{"compound": "Sc-Zr compound Sc4Zr", "space_group": "#87", "method": "r2SCAN", "avg. spin mag. moment per Zr integration sphere [Bohr magnetons]": 0.31}
{"compound": "V-Ni-Pd compound VNi4Pd3", "space_group": "#139", "method": "r2SCAN", "avg. spin mag. moment per V integration sphere [Bohr magnetons]": 0.65}
{"compound": "La6CN2", "space_group": "#12", "method": "r2SCAN", "avg. spin mag. moment per C integration sphere [Bohr magnetons]": 0.03}